Calculated properties

Task: estimate the r2SCAN meta-GGA result for potassium dithioferrate (space group C2/c).
Answer: unit cell volume 400.2 Å³ and number of atoms in the cell 16

Task: estimate the DFT (PBEsol) result for BaSr2MgO (space group P4/mmm).
Answer: unit cell volume 151.5 Å³ and number of formula units Z 1

Q: What does HSE06 hybrid DFT give for MnAl6Ge2 (space group P-62m)?
A: The unit cell volume is 141.8 Å³ and the number of formula units Z is 1.

Task: estimate the MACE-MPA-0 (machine-learned potential) result for NaMnAs (space group P4/nmm) (remark: doubtful: it relaxed to a cell whose proportions differ from the given one's by over 8%).
Answer: unit cell volume (Z = 2) 117.0 Å³ and volume per atom 19.50 Å³